{"compound": "strontium calcium manganese oxide (Sr2Ca3Mn3O12)", "space_group": "I4mm, tetragonal", "method": "DFT (r2SCAN)", "unit cell volume (Z = 2) [Å³]": 495.6}